- BeCdSSe (P3m1): DFT-PBEsol lowest q = 0 optical phonon frequency ν_opt (minus sign if imaginary) 72.50 cm⁻¹
- NiCu (P4/mmm), with the lattice vectors of IrCu: MACE-MPA-0 (machine-learned potential) lowest q = 0 optical phonon frequency ν_opt (minus sign if imaginary) 132.5 cm⁻¹